Computed values

Calculations on Zr2TiNb (Fm-3m) with r2SCAN with spin–orbit coupling yield a magnetization due to electron spin of 0.12 T. With r2SCAN with spin–orbit coupling, we obtain for K2NaVF6 (R-3m) a magnetization due to electron spin of 0.16 T. With r2SCAN with spin–orbit coupling, we obtain for NbMo3Fe8 (P3m1) a magnetization due to electron spin of 1.54 T. With r2SCAN with spin–orbit coupling, we obtain for Mn2Co2NiRhAl2 (P-4m2) a magnetization due to electron spin of 1.10 T. With r2SCAN with spin–orbit coupling, we obtain for BaCuCr2O8 (P-1) a magnetization due to electron spin of 0.07 T. Calculations on MnIn4SnS8 (R3m) with r2SCAN with spin–orbit coupling yield a magnetization due to electron spin of 0.18 T. With r2SCAN with spin–orbit coupling, we obtain for Ni6RhGe (C2/m) a magnetization due to electron spin of 0.48 T. With r2SCAN with spin–orbit coupling, we obtain for LaCo6Sn4 (P-6m2) a magnetization due to electron spin of 0.54 T. Calculations on Fe2Co3Ga (P-3m1) with r2SCAN with spin–orbit coupling yield a magnetization due to electron spin of 1.70 T. With r2SCAN with spin–orbit coupling, we obtain for Hf2Fe3Si (P63/mmc) a magnetization due to electron spin of 0.61 T. Calculations on AgMnTe3 (R-3) with r2SCAN with spin–orbit coupling yield a magnetization due to electron spin of 0.24 T. Calculations on Y3ZrCo8 (R3m) with r2SCAN with spin–orbit coupling yield a magnetization due to electron spin of 0.48 T. With r2SCAN with spin–orbit coupling, we obtain for MoNi14Ga (P4/mmm) a magnetization due to electron spin of 0.42 T. Calculations on CrNi6Zn (P4/mmm) with r2SCAN with spin–orbit coupling yield a magnetization due to electron spin of 0.08 T. Calculations on Fe4Rh2GaSi (P-4m2) with r2SCAN with spin–orbit coupling yield a magnetization due to electron spin of 1.26 T. Calculations on CuZn2MnS4 (I-42m) with r2SCAN with spin–orbit coupling yield a magnetization due to electron spin of 0.30 T.